Computed values

## CsRbHfCl6 [F-43m, no. 216]
r²SCAN results
G-modulus: 7 GPa
E: 17 GPa

## NiAl2 [P-3m1, no. 164]
GGA-PBE results
volume per atom: 13.9 Å³ per atom

## Ir2CuAl [P4/mmm, no. 123]
r²SCAN results
calculated electronic band gap: 0.00 eV

## SrCaSn6 [Fm-3m, no. 225]
r²SCAN results
mass per unit volume: 6.35 g/cm^3
formation energy with respect to competing phases: 69 meV per atom
cohesive energy: 3.29 eV atom⁻¹
density of states at the Fermi level: 0.25 per eV per atom